When BaSrPd₂In₄ (Amm2) is calculated with DFT (r2SCAN), the energy of the highest-frequency phonon mode is 20 meV. When SrNiSi₃ (I4mm) is calculated with DFT (r2SCAN), the energy of the highest-frequency phonon mode is 44 meV. We ran DFT (r2SCAN) on YGe₂ (Cmmm) and found that its energy of the highest-frequency phonon mode is 30 meV. We ran DFT (r2SCAN) on V6RhGa (Pm-3) and found that its energy of the highest-frequency phonon mode is 39 meV. We ran DFT (r2SCAN) on ZrNiP₂ (P4/nmm) and found that its energy of the highest-frequency phonon mode is 46 meV. We ran PBEsol+SOC on LiCaSn (P6̄m2) and found that its energy of the highest-frequency phonon mode is 46 meV. When YSi₃ (I4/mmm) is calculated with DFT (r2SCAN), the energy of the highest-frequency phonon mode is 50 meV. We ran DFT (r2SCAN) on Ba₃Zn₂Si₄ (C2/m) and found that its energy of the highest-frequency phonon mode is 46 meV. We ran DFT (r2SCAN) on LaPt2B (P6222) and found that its energy of the highest-frequency phonon mode is 78 meV. We ran PBEsol+SOC on HfTi₃N₄ (Pm3̄m) and found that its energy of the highest-frequency phonon mode is 90 meV. When Pd₈In₂S (P4/mmm) is calculated with DFT (r2SCAN), the energy of the highest-frequency phonon mode is 34 meV. When FeB-type TiB is calculated with DFT (r2SCAN), the energy of the highest-frequency phonon mode is 96 meV.